First-principles data

At the HSE level, Sc2Br2Cl (C2/m) shows a theoretical direct band gap of 1.27 eV and a theoretical E_g^SOC of 1.21 eV.
At the HSE level, RbIBr (I4/mmm) shows a theoretical band-gap energy of 2.81 eV.
According to r²SCAN, PrCr4Al8 (I4/mmm, No. 139) has an avg. Bader charge (Pr) of 1.34 e, an avg. Bader charge (Cr) of -0.40 e and an avg. Bader charge (Al) of 0.03 e.
At the r2SCAN with HSE06 band edges level, N_O in calcium tungsten oxide (CaWO4) (I41/a, No. 88) shows an unpaired-spin count for q = +3 of 0.00, an unpaired-spin count for q = +2 of 1, an unpaired-spin count for q = +1 of 0.00, an unpaired-spin count for q = 0 of 1 and an unpaired-spin count for q = -1 of 0.00.
At the r2SCAN+U level, CaPbCoF6 (P-31c, No. 163) shows an energy above the convex hull of 67 meV per atom, a crystal density of 4.91 g/cm^3 and a ΔH_f (incl. SOC) of -2.955 eV atom⁻¹.
At the r²SCAN level, SrLaGe2 (Pmc21, No. 26) shows a plasma frequency ω_p of 2.46 eV, a Fermi velocity v_F (rms) of 3.54 ×10⁵ m/s, a bulk resistivity × electron mean free path of 31.8 ×10⁻¹⁶ Ω m², a plasma frequency along the direction where it is lowest of 1.71 eV, a Drude plasma energy (maximum over directions) of 3.50 eV and a ρλ product along the best axis of 17.5 ×10⁻¹⁶ Ω m².
According to r²SCAN, Ni6Pd5Pt (Immm, No. 71) has a ρλ figure of merit along the worst transport axis of 7.20 ×10⁻¹⁶ Ω m² and a degree of transport spin polarisation of 24 %.
According to a dielectric-dependent hybrid + spin-orbit coupling, the KTaO3–YGa0.5In0.5O3 heterointerface, pseudomorphic on YGa0.5In0.5O3(001) has a valence band lineup (KTaO3 measured from YGa0.5In0.5O3) of -0.010 eV, a theoretical band gap of KTaO3 of 3.853 eV and a theoretical band gap of YGa0.5In0.5O3 of 5.534 eV.
According to r²SCAN, ScHfCu2Sn2 (P3m1, No. 156) has a ρλ figure of merit along the worst transport axis of 25.7 ×10⁻¹⁶ Ω m².
According to r²SCAN, CrAs2 (P-6m2) has a lowest optical-branch frequency at the BZ center (negative for an imaginary mode) of 171.0 cm^-1.
According to PET-OMat-S (machine-learned potential), TbMnSb2 (P4/nmm) (-1.2% biaxial strain in the (001) plane) has an energy difference ΔE with respect to the unstrained lattice of 2.415 meV per atom and an average of the two in-plane principal stresses (tension taken as positive) of -1.388 GPa.
According to HSE06 + spin-orbit coupling, holes in LiLaO2 (P21/c) has a S at carrier concentration 1e+18 cm⁻³ and T = 600 K of 734 μV/K, a S at carrier concentration 1e+19 cm⁻³ and T = 600 K of 536 μV/K, a S at carrier concentration 1e+20 cm⁻³ and T = 600 K of 340 μV/K and a S at carrier concentration 1e+21 cm⁻³ and T = 600 K of 160 μV/K.